Calculated properties

Within r²SCAN+rVV10 and r²SCAN, Cd3Mg2Se5 in I-4m2 is found to have a longitudinal e_max of 0.27 C/m2, a maximum longitudinal piezoelectric strain coefficient of 5.9 pC/N, a largest piezoelectric shear constant d of 10.8 pC/N, a magnitude of the hydrostatic piezoelectric coefficient dh of 0.0 pC/N, a highest longitudinal piezoelectric coefficient g of 76.9 mV m/N and a maximum piezoelectric coupling k² for the thickness mode of 1.1 %.
PrP3O9·3H2O in P-6 was studied in DFT (r2SCAN), where its longitudinal e_max equals 0.20 C/m2, its maximum longitudinal piezoelectric strain coefficient equals 3.4 pC/N, its largest piezoelectric shear constant d equals 6.7 pC/N, its magnitude of the hydrostatic piezoelectric coefficient dh equals 0.0 pC/N, its highest longitudinal piezoelectric coefficient g equals 58.0 mV m/N and its maximum piezoelectric coupling k² for the thickness mode equals 1.0 %.
Ru3Hf2Sb2 in R3m was studied in DFT (r2SCAN), where its longitudinal e_max equals 0.31 C/m2, its maximum longitudinal piezoelectric strain coefficient equals 1.8 pC/N, its largest piezoelectric shear constant d equals 3.8 pC/N, its magnitude of the hydrostatic piezoelectric coefficient dh equals 0.5 pC/N, its highest longitudinal piezoelectric coefficient g equals 4.8 mV m/N and its maximum piezoelectric coupling k² for the thickness mode equals 0.1 %.
Within DFT (r2SCAN), AlNaP2S6 in Fdd2 is found to have a longitudinal e_max of 0.11 C/m2, a maximum longitudinal piezoelectric strain coefficient of 5.3 pC/N, a largest piezoelectric shear constant d of 9.7 pC/N, a magnitude of the hydrostatic piezoelectric coefficient dh of 1.6 pC/N, a highest longitudinal piezoelectric coefficient g of 95.0 mV m/N and a maximum piezoelectric coupling k² for the thickness mode of 0.3 %.
Al3O7P in R3m was studied in DFT (r2SCAN), where its longitudinal e_max equals 0.95 C/m2, its maximum longitudinal piezoelectric strain coefficient equals 4.0 pC/N, its largest piezoelectric shear constant d equals 7.2 pC/N, its magnitude of the hydrostatic piezoelectric coefficient dh equals 2.1 pC/N, its highest longitudinal piezoelectric coefficient g equals 59.1 mV m/N and its maximum piezoelectric coupling k² for the thickness mode equals 4.2 %.
Within DFT (r2SCAN), CdMg4S5 in P3m1 is found to have a longitudinal e_max of 0.59 C/m2, a maximum longitudinal piezoelectric strain coefficient of 11.8 pC/N, a largest piezoelectric shear constant d of 15.8 pC/N, a magnitude of the hydrostatic piezoelectric coefficient dh of 0.8 pC/N, a highest longitudinal piezoelectric coefficient g of 162 mV m/N and a maximum piezoelectric coupling k² for the thickness mode of 5.7 %.
Within r²SCAN+rVV10 and r²SCAN, Mo3WSe8 in P-6m2 is found to have a longitudinal e_max of 0.04 C/m2, a maximum longitudinal piezoelectric strain coefficient of 0.3 pC/N, a largest piezoelectric shear constant d of 0.6 pC/N, a magnitude of the hydrostatic piezoelectric coefficient dh of 0.0 pC/N, a highest longitudinal piezoelectric coefficient g of 2.2 mV m/N and a maximum piezoelectric coupling k² for the thickness mode of 0.0 %.
Within DFT (r2SCAN), Tm4Ba3O9 in R32 is found to have a longitudinal e_max of 0.07 C/m2, a maximum longitudinal piezoelectric strain coefficient of 0.4 pC/N, a magnitude of the hydrostatic piezoelectric coefficient dh of 0.0 pC/N, a highest longitudinal piezoelectric coefficient g of 2.2 mV m/N and a maximum piezoelectric coupling k² for the thickness mode of 0.0 %.